Sr2MgIrO6 (I4/m) by r²SCAN => energy separation to the next valence band of the same spin 0.29 eV
NaGdMgWO6 (P21, no. 4) by r²SCAN => energy separation to the next valence band of the same spin 0.01 eV
HgMnSe2 (P3m1, no. 156) by r2SCAN+rVV10 => energy separation to the next valence band of the same spin 0.00 eV
C32H22CuF2N6S4 (C2/m) by r2SCAN+rVV10 => energy separation to the next valence band of the same spin 0.23 eV, depth of the opposite-spin valence-band top below the VBM 0.16 eV
Rb4HgF7 (C2/m, no. 12) by r²SCAN => energy separation to the next valence band of the same spin 0.00 eV
C4H12F3FeN2O4S (P-1, no. 2) by r2SCAN+rVV10 => energy separation to the next valence band of the same spin 0.28 eV, depth of the opposite-spin valence-band top below the VBM 0.11 eV
CsPbPdF6 (Imma, no. 74) by r²SCAN => energy separation to the next valence band of the same spin 0.00 eV
CuInTeO6 (P42nm, no. 102) by r²SCAN => energy separation to the next valence band of the same spin 0.21 eV
Sr2FeAuO6 (C2/m) by r2SCAN+U => energy separation to the next valence band of the same spin 0.08 eV
Rb4NiF6 (R-3c) by r2SCAN+U => energy separation to the next valence band of the same spin 0.00 eV, depth of the opposite-spin valence-band top below the VBM 0.07 eV
FeIn2S4 (I-42m) by r2SCAN+rVV10 => energy separation to the next valence band of the same spin 0.86 eV
MnSO4 (F-43m, no. 216) by r2SCAN+U => energy separation to the next valence band of the same spin 0.00 eV
Mg2FeNbO6 (R3, no. 146) by r2SCAN+U => energy separation to the next valence band of the same spin 0.00 eV
Rb2MnSiS4 (Fddd, no. 70) by r2SCAN+rVV10 => energy separation to the next valence band of the same spin 0.00 eV
Ca2YbRuO6 (P21/c) by r²SCAN => energy separation to the next valence band of the same spin 0.10 eV
Li4FeSi2O7 (Cc, no. 9) by r2SCAN+U => energy separation to the next valence band of the same spin 0.00 eV, depth of the opposite-spin valence-band top below the VBM 1.50 eV
Gd2W2O9 (P-1) by r²SCAN => energy separation to the next valence band of the same spin 0.13 eV
KLiNpCl6 (P-31c) by r2SCAN+rVV10 => energy separation to the next valence band of the same spin 0.00 eV, depth of the opposite-spin valence-band top below the VBM 1.19 eV
K2NaMoO4 (I-4, no. 82) by r2SCAN+U => energy separation to the next valence band of the same spin 2.80 eV
C12H12Cl2CuN4O10 (P-1, no. 2) by r2SCAN+rVV10 => energy separation to the next valence band of the same spin 0.83 eV, depth of the opposite-spin valence-band top below the VBM 0.46 eV
Cs2NpSe2Br2 (I4/mmm, no. 139) by r2SCAN+rVV10 => energy separation to the next valence band of the same spin 0.42 eV
SrUMoO6 (C2/c, no. 15) by r2SCAN+U => energy separation to the next valence band of the same spin 0.00 eV
Ac2ZnCoO6 (R-3, no. 148) by r2SCAN+U => energy separation to the next valence band of the same spin 0.00 eV
Na2Cu5Si4O14 (P-1, no. 2) by r²SCAN => energy separation to the next valence band of the same spin 0.01 eV